Computed values

LaAu in Cmcm; r2SCAN; magnetic moment: 0.00 μB per formula unit